First-principles data

| Crystal | Space group | Functional | Result |
|---|---|---|---|
| HgRb2Cs2Sb2 | No. 166 | r2SCAN+rVV10 | conduction-band density-of-states effective mass 0.29 m0; effective density of states in the conduction band at room temperature 3.9e+18 cm^-3; E_CB2 − E_CB1 0.83 eV; hole mass 2.7 m0; mh* (DOS) 8.1 m0; effective valence band density of states (300 K) 5.8e+20 cm^-3 |
| TiICl2 | No. 38 | r2SCAN+U+rVV10 | conduction-band density-of-states effective mass 16 m0; effective density of states in the conduction band at room temperature 1.5e+21 cm^-3; energy of the next same-spin conduction band above the lowest conduction band 0.00 eV; hole mass 3.1 m0; mh* (DOS) 6.6 m0; effective valence band density of states (300 K) 4.2e+20 cm^-3 |